First-principles data

Calculations on MoGd2Ba3O9 (C2/c, No. 15) with r2SCAN yield a total magnetic moment per atom of 0.00 μ_B/atom.
With r²SCAN+rVV10, we obtain for Ba2CeInSe5 (Cmc21) a total magnetic moment per atom of 0.11 μ_B/atom.
Calculations on GdCa6NaF16 (P-6m2, No. 187) with PBE0 (remark: the magnetic order is undecided) yield a total magnetic moment per atom of 0.29 μ_B/atom.
Calculations on HfSiO4 (I41/amd) with r2SCAN yield a total magnetic moment per atom of 0.00 μ_B/atom.
Calculations on Sr3Ce2UP6 (C2/m) with r²SCAN+rVV10 yield a total magnetic moment per atom of 0.00 μ_B/atom.
With r2SCAN, we obtain for Al3Ir2Sr (Cmcm, No. 63) a total magnetic moment per atom of 0.00 μ_B/atom.
Calculations on rhenium(VI) chloride (P-31m, No. 162) (+2% equibiaxial strain in (0001)) with r²SCAN+rVV10 yield a total magnetic moment per atom of 0.14 μ_B/atom.
Calculations on Ag2Ti (P6/mmm, No. 191) with r2SCAN yield a total magnetic moment per atom of 0.00 μ_B/atom.